1. rhombohedral K4Pu3Se8Ti [R-3m, rhombohedral]: r2SCAN+rVV10 other spins edge below the valence band top 1.30 eV, other spins edge above the conduction band bottom 0.58 eV